First-principles data

Within r²SCAN+rVV10 with HSE06 band edges, Fddd Sc2Se3(001) on Fd-3m Bi2Sn2O7(110) is found to have a valence offset (film less substrate) of 2.35 eV.
orthorhombic AgGe2TeSe2 (#36) was studied in HSE06 hybrid DFT, where its calculated band gap equals 0.00 eV.
Within r²SCAN+rVV10, NiO (Fm-3m) is found to have a density of 6.93 g/cm³ and a cohesive energy of 5.08 eV/atom. When it is measured, the density is 6.85 g/cm³ (halite, calculated from molar volume) and the cohesive energy is 915 kJ/mol (heats of formation).
Within r²SCAN+rVV10 and r²SCAN, GeTaF7 (P21) is found to have an electron Frohlich coupling of 13.4, a hole Frohlich coupling of 13.0 and a mean longitudinal polar phonon of 46 meV.
orthorhombic Mg2Rh3In (#65) (-2.25% uniaxial strain along [100]) was studied in PET-OMat-S (machine-learned potential), where its lowest optical phonon at the zone centre (negative if imaginary) equals 80.25 cm⁻¹.
Within r2SCAN meta-GGA, trigonal Eu3MgTa2O9 (#164) is found to have an other spins edge below the valence band top of 3.56 eV and an other spins edge above the conduction band bottom of 0.18 eV.
Within r²SCAN+rVV10, monoclinic Rb3LaPu2S6 (#12) is found to have a field gradient Vzz (La) of 7.49 ×10²¹ V/m², a field gradient's asymmetry (La) of 0.00, a quadrupole coupling size (La) of 37.3 MHz and a highest NQR line (La) of 8.00 MHz.
Within r2SCAN meta-GGA, orthorhombic LaPd4Ga (#65) (remark: metallic, and in good metals electrons carry most of the heat) is found to have a bulk over shear modulus of 3.01, a longitudinal sound speed of 4.46 km/s, a transverse sound speed of 2.14 km/s, a mean sound speed of 2.40 km/s, a Debye temperature of 272 K and a minimum lattice thermal conductivity of 0.70 W/(m K).